Calculated properties

a-(TiO2)0.837(Ta2O5)0.122(Lu2O3)0.041 was studied in r2SCAN+rVV10 (remark: a learned potential made the glass), where its phonon heat capacity Cv(100 K) in the harmonic approximation equals 0.180 J g⁻¹ K⁻¹, its phonon heat capacity Cv(150 K) in the harmonic approximation equals 0.284 J g⁻¹ K⁻¹, its phonon heat capacity Cv(200 K) in the harmonic approximation equals 0.366 J g⁻¹ K⁻¹, its phonon heat capacity Cv(250 K) in the harmonic approximation equals 0.429 J g⁻¹ K⁻¹, its phonon heat capacity Cv(300 K) in the harmonic approximation equals 0.475 J g⁻¹ K⁻¹ and its phonon heat capacity Cv(400 K) in the harmonic approximation equals 0.536 J g⁻¹ K⁻¹. Ba(OCN)I (space group Pnma) was studied in r2SCAN, where its C44 equals 14.6 GPa, its C55 equals 13.4 GPa and its C66 equals 15.0 GPa. Within r2SCAN, Co15RuAl15B (space group Cm) is found to have a max. atomic moment of 0.76 Bohr magnetons, a magnetization of 0.01 T and an absolute value of the spin polarization at EF of 10 %. Na2CaMnAl2(PO4)2(OH)2F4 (space group P-1) was studied in r2SCAN+U, where its conduction-band effective mass equals 0.51 m_0. CaCu2Zn (space group P63/mmc) was studied in r2SCAN, where its maximum ρλ over the transport axes equals 20.3 ×10⁻¹⁶ Ω m². Within r2SCAN, Cs2NaZnF6 (space group Fm-3m) is found to have a mean atomic volume of 16.5 Å3/atom. Within r2SCAN+SOC, hole carriers in MgZn(SO4)2 (space group P21/c) is found to have a maximum PF/τ at 300 K of 27 ×10¹⁰ W/(m K² s), a maximum PF/τ at 600 K of 29 ×10¹⁰ W/(m K² s) and a maximum PF/τ at 900 K of 27 ×10¹⁰ W/(m K² s). Within WC, an Ir-on-Pb substitution in galena (lead sulphide) (space group Fm-3m) (12.5% Ir) is found to have a theoretical HOMO-LUMO energy gap ΔEHL of 0.000 eV. Within r2SCAN, AgTaMoO6 (space group P-31c) is found to have an average Bader volume of Ag of 17.7 Å3, an average Bader volume of Ta of 9.1 Å3, an average Bader volume of Mo of 8.6 Å3 and an average Bader volume of O of 13.6 Å3. Within r2SCAN+U, Rb2Cu3SbF11 (space group Cm) is found to have a formation energy of -2.32 eV per atom. TeSe2 (space group R-3) was studied in r2SCAN, where its magnetic moment equals 0.00 μB/atom. Within r2SCAN, Zr6BSb2 (space group P-62m) (remark: metallic, and in good metals electrons carry most of the heat) is found to have a B/G ratio of 1.67, a longitudinal wave speed cL of 5.63 km/s, a shear wave velocity of 3.25 km/s, a vm of 3.61 km/s, a Debye temperature of 392 K and a theoretical minimum κL of 0.90 W/(m·K). MgSnN2 (magnesium tin nitride) (space group Cm) was studied in r2SCAN, where its mean atomic volume equals 14.0 Å3/atom. Within r2SCAN, Ba3Ag (space group Immm) is found to have a real part of the dielectric function at 633 nm of -2.6 and an imaginary dielectric function ε2(633 nm) of 8.9. Within PBEsol, SnAs2O7 (space group P63/m) is found to have a mean atomic volume of 15.5 Å3/atom. Within r2SCAN+rVV10, C9H13Cl2N3O4PtS (space group P-1) is found to have an occupation n_2p per N atom of 3.1, a N 2p-band center vs. VBM (occupied states) of -6.55 eV, an occupation n_1s per H atom of 0.6, a H 1s-band center vs. VBM (occupied states) of -6.45 eV, an occupation n_5d per Pt atom of 8.6 and a Pt 5d-band center vs. VBM (occupied states) of -2.26 eV. VPt2Al3 (space group P-3m1) was studied in r2SCAN (remark: the magnetic order is undecided), where its max. atomic moment equals 2.15 Bohr magnetons, its magnetization equals 0.02 T and its absolute value of the spin polarization at EF equals 30 %. Within r2SCAN, PtAsTe (space group Pmn21) is found to have a lowest zone-centre optic mode frequency (negative when imaginary) of 69.76 cm-1. Within r2SCAN, K3FeNp2O9 (space group P-3m1) is found to have an E above hull of 31 meV atom⁻¹, a cohesive energy Ec of 5.35 eV per atom, a D_calc of 6.30 g/cm³ and a formation energy with SOC of -2.617 eV per atom. Cu2CdGeS2Se2 (space group Fmm2) was studied in LDA, where its mean atomic volume equals 20.5 Å3/atom. Sr2MnScSe5 (space group Cmc21) was studied in r2SCAN+rVV10, where its occupation n_3d per Mn atom equals 5.3, its centroid of the occupied Mn 3d PDOS (EF = 0) equals -2.98 eV, its occupation n_3d per Sc atom equals 1.6, its occupation n_4p per Se atom equals 5.0 and its centroid of the occupied Se 4p PDOS (EF = 0) equals -2.19 eV. MnPd2Cu5 (space group Pbam) was studied in r2SCAN, where its D(EF) equals 0.26 per eV per atom. ordered ZnTe0.8Se0.2 (space group I-4) was studied in HSE06, where its theoretical energy band gap equals 2.29 eV. Within r2SCAN, Mg2Al3MoS8 (space group R-3m) is found to have an AFM ordering temperature (TN) of 39 K, a MFA critical temperature Tc of 65 K, a Curie-Weiss temperature θCW of -105 K, a magnon bandwidth of 15 meV, a maximum spin-wave velocity of 13 km/s and a min. magnon speed of 3.5 km/s.